When Ba2Au3Ga (Fmmm) is calculated with DFT (r2SCAN), the nearest neighbours (Au–Ga) is 2.58 Å and the nearest neighbours (Ba–Au) is 3.45 Å.
We ran DFT (r2SCAN) on Ca2P2O7 (P21/c) and found that its nearest neighbours (P–O) is 1.51 Å and its nearest neighbours (Ca–O) is 2.25 Å.
When La3Pd2Sn7 (Cmmm) is calculated with DFT (r2SCAN), the nearest neighbours (Pd–Sn) is 2.60 Å and the nearest neighbours (La–Sn) is 3.32 Å.
We ran r2SCAN+rVV10 on Sr2CaS3 (Immm) and found that its nearest neighbours (Ca–S) is 2.88 Å and its nearest neighbours (Sr–S) is 2.96 Å.
When Ti<sub>2</sub>F<sub>13</sub> (P-1, #2) is calculated with r2SCAN+rVV10, the nearest neighbours (F–F) is 1.38 Å and the nearest neighbours (Ti–F) is 1.75 Å.
When Fe<sub>2</sub>NiPd (P4/mmm, #123) is calculated with DFT (r2SCAN), the nearest neighbours (Fe–Ni) is 2.51 Å and the nearest neighbours (Pd–Pd) is 2.62 Å.
When CaSc<sub>5</sub>Zn<sub>6</sub> (Immm, #71) is calculated with DFT (r2SCAN), the nearest neighbours (Sc–Zn) is 2.81 Å and the nearest neighbours (Ca–Zn) is 3.05 Å.
We ran DFT (r2SCAN) on Hf5CuPb3 (P63/mcm) and found that its nearest neighbours (Hf–Cu) is 2.65 Å, its nearest neighbours (Hf–Hf) is 2.93 Å and its nearest neighbours (Hf–Pb) is 2.96 Å.